{"formula": "Mn5V4O12", "sg": "C2/c", "xc": "r²SCAN+U", "nearest neighbours (Mn–O) [Å]": 1.94, "nearest neighbours (V–O) [Å]": 1.98}
{"formula": "Pd/GaSb(110) contact", "xc": "r²SCAN with HSE06 band edges", "remark": "this method failed a lab check: a barrier's change between two contacts on one III–V crystal; this method failed a lab check: a barrier's change between two nitrides or other such compounds on Si or Ge", "electron barrier [eV]": 0.43, "hole barrier [eV]": 0.10, "experimental value": "Pd on GaSb: Schottky barrier for electrons 0.6 eV (300 K, n-type; average where reported values spread)"}
{"formula": "L12 LaTl3", "sg": "Pm-3m", "xc": "r2SCAN", "highest phonon energy [meV]": 15}
{"formula": "CdSn2Se3", "sg": "P-3m1", "xc": "HSE06", "calculated smallest direct gap [eV]": 0.382}